First-principles data

Crystal, Symmetry, Method, Result
Al5Ir2NiCo2, Cm, HSE06 hybrid DFT, volume of the unit cell 253.1 Å³; number of atoms in the cell 20
Fe2Ni, Fm-3m, GGA-PBEsol, unit cell volume (12 atoms) 157.0 Å³
In2BaSb, P4mm, AM05, volume of the unit cell 130.2 Å³; number of atoms in the cell 4
Al3ZnCa, I4mm, r2SCAN meta-GGA, unit cell volume (Z = 2) 196.6 Å³
NiPdCoFe, Pmmm, EAM (force field), conventional cell volume (4 atoms) 49.25 Å³
VMnLiO5, R32, r2SCAN+U, "unit cell volume (hexagonal axes, 48 atoms) 551.5 Å³"
MnMo2Ta3, Cmmm, r2SCAN meta-GGA, unit cell volume (Z = 4) 380.9 Å³
Pb3GeSn2, Cm, LAK, volume of the conventional unit cell (12 atoms) 474.0 Å³
Al9Fe3Ca, C2/m, r2SCAN meta-GGA, cell volume 396.2 Å³; number of atoms in the cell 26
Hg4Si3GeS4, Cm, GGA-PBEsol, cell volume 503.2 Å³; number of atoms in the cell 24; volume per atom 20.97 Å³
nonacobalt octasulfide, Fm-3m, GGA-PBEsol, volume of the unit cell (Z = 4) 896.7 Å³
SnMg4GeSi2N8, P1, SevenNet-0 (machine-learned potential), volume of the unit cell 191.5 Å³; number of formula units Z 1; volume per atom 11.97 Å³
VSiCSn, Pmm2, GGA-PBEsol, unit cell volume 139.6 Å³; number of formula units Z 2; volume per atom 17.46 Å³
indium(III) sulfide, R-3m, r2SCAN+D3(BJ), conventional cell volume (hexagonal axes) 335.9 Å³; number of formula units Z 3; volume per atom 22.40 Å³
AgAuO3, Cc, GGA-PBEsol, cell volume (20 atoms) 255.1 Å³; volume per atom 12.75 Å³
zinc-blende ZnSe, F-43m, MACE-MPA-0+D3(BJ) (machine-learned potential), volume of the unit cell (8 atoms) 182.6 Å³
ZnBe3Se4, Amm2, PET-OMat-S (machine-learned potential), cell volume 302.3 Å³; number of atoms in the cell 16
GaAlIn2S4, C2, DFT-LDA, volume of the conventional unit cell 378.3 Å³; number of formula units Z 2
V4Sr4O11, Pm, HSE06 hybrid DFT, conventional cell volume 235.6 Å³; number of atoms in the cell 19; volume per atom 12.40 Å³
Mg3V2O6, C2/m, r2SCAN+rVV10, unit-cell volume (22 atoms) 216.7 Å³
Ga2AgRh3, P2/m, HSE06 hybrid DFT, conventional cell volume 84.93 Å³; number of formula units Z 1
LaOsSi3, I4mm, optB86b-vdW, cell volume 183.4 Å³; number of atoms in the cell 10
WSSe, R3m, GFN1-xTB (tight binding), unit-cell volume (hexagonal axes) 159.1 Å³; number of formula units Z 3
Sn4GeS4Se6, P3m1, r2SCAN+D3(BJ), cell volume 363.3 Å³; number of formula units Z 1